Simulation summary

1. quasi-skutterudite Ca₃Rh₄Sn₁₃: DFT-r2SCAN Ca 3d PDOS at EF (states/eV/Ca atom) 0.28, Rh 4d PDOS at EF (states/eV/Rh atom) 0.31, Sn 5s PDOS at EF (states/eV/Sn atom) 0.082, Sn 5p PDOS at EF (states/eV/Sn atom) 0.45
2. CoNi7 (P-6m2): DFT-r2SCAN log-log slope of magnetic moment versus volume 0.51, bulk modulus under hydrostatic loading 221 GPa
3. NaCl-type neodymium(III) nitride: BLYP enthalpy of formation -1.34 eV/atom; vs experimental value: formation enthalpy = -327 kJ/mol (rock salt)
4. NaPt₃O₄ (Pm3̄n): DFT-r2SCAN bulk modulus 220 GPa
5. rutile germanium(IV) oxide: the study of doping limits (r2SCAN, against HSE06's band edges) n-type doping limit below the conduction band minimum -1.20 eV, lowest Fermi level attainable by p-type doping, referenced to the VBM 0.51 eV
6. ordered Hg₀.₂₅Cd₀.₇₅Se (Pmn2₁), V_{Hg} center: r2SCAN+rVV10 with HSE06 band edges (remark: further charges may be stable) number of unpaired electrons in the +2 charge state 0.00, number of unpaired electrons in the -1 charge state 1, number of unpaired electrons in the -2 charge state 0.00
7. amorphous Si63Ti19Ba18 oxide: r2SCAN+rVV10 (remark: a learned potential made the glass) mass density 3.155 g cm⁻³, Young modulus 55.176 GPa, average cation coordination 4.739, average bond length d_avg 2.003 angstrom, formation energy -3.103 eV/atom
8. Sc₃Mo on an amorphous ZrO₂ substrate: DFT-r2SCAN (remark: a learned potential made the glass) metal work function after separation from the dielectric 3.171 eV, unrelaxed W_sep 4.466 J m-2
9. V₂WRu (Fm3̄m): DFT-r2SCAN g(EF) 0.34 per eV per atom
10. SrMgRhZn (R3m): DFT-r2SCAN NN Rh–Zn separation 2.54 angstrom, NN Mg–Rh separation 2.70 angstrom, NN Sr–Mg separation 3.22 angstrom
11. V₅Co₈ (R3̄m): MEAM (force field) elastic constant C44 72.68 GPa, Poisson's ratio from the Hill-averaged bulk and shear moduli 0.306, longitudinal sound velocity vl (polycrystalline) 5.881 km s⁻¹, polycrystalline transverse sound velocity 3.108 km s⁻¹, elastic Debye temperature θD 453.8 K
12. Au2Ga2Bi (I4/mmm): DFT-r2SCAN Au 5d PDOS at EF (states/eV/Au atom) 0.11, Ga 4s PDOS at EF (states/eV/Ga atom) 0.14, Ga 4p PDOS at EF (states/eV/Ga atom) 0.25, Bi 6s PDOS at EF (states/eV/Bi atom) 0.029, Bi 6p PDOS at EF (states/eV/Bi atom) 0.60
13. Ca2MgPd2 (Immm): DFT-r2SCAN % change in a per 1% change in cell volume 0.23, percent change in lattice parameter b per 1% change in volume 0.30, Δc/c0 in percent at a ΔV/V0 of 1% 0.46
14. MnCr2Te4 (Fd-3m): DFT-HSE06 calculated band gap 0.25 eV
15. EuNi₂V₂O₈ (R3̄): r2SCAN+U mean Eu Bader volume 18.5 Å³, mean Ni Bader volume 8.4 Å³, mean V Bader volume 7.3 Å³, mean O Bader volume 12.8 Å³
16. Ta₄WGeB₂ (I4/mcm): DFT-r2SCAN volume-specific absorption cross-section σ_abs/V of a small sphere in H₂O (400–700 nm) 12 μm²/μm³, volume-specific absorption cross-section σ_abs/V of a small sphere in H₂O (700–1350 nm) 4.9 μm²/μm³